Calculated properties

We ran the study of a defect in DD-RSH-CAM (on r²SCAN+rVV10's structures) on N incorporated on the O sublattice (NO) in CuInAsO$_{3}$I (P-1) and found that its donor ionisation energy E$_{C}$ − E$_{D}$ calculated with DD-RSH-CAM is 3.21 eV, its DD-RSH-CAM acceptor ionisation energy of the defect, measured from the valence band edge is 1.19 eV and its deepest defect level from the nearest band edge (DD-RSH-CAM) is 1.19 eV. We ran the study of a defect in DD-RSH-CAM (with r²SCAN's lattice and size correction) on interstitial H in zinc-blende ZnS (F-43m) and found that its donor ionisation energy E$_{C}$ − E$_{D}$ calculated with DD-RSH-CAM is 1.39 eV, its DD-RSH-CAM acceptor ionisation energy of the defect, measured from the valence band edge is 2.70 eV, its deepest defect level from the nearest band edge (DD-RSH-CAM) is 1.39 eV and its DD-RSH-CAM formation energy of H_i⁺ at the VBM referenced to H$_{2}$ gas is 0.01 eV.